* Zn7S6Se in R3m: PET-OMAD-S+D3(BJ) (machine-learned potential) lowest Γ-point phonon frequency excluding acoustic modes (imaginary reported as negative) 33.32 cm⁻¹, average κ_L at 300 K 21.46 W/m·K, κ_L perpendicular to c at 300 K 21.96 W/m·K, lattice contribution to the c-axis thermal conductivity at 300 K 20.46 W/m·K, average lattice thermal conductivity of the isotopically pure crystal at 300 K 23.09 W/m·K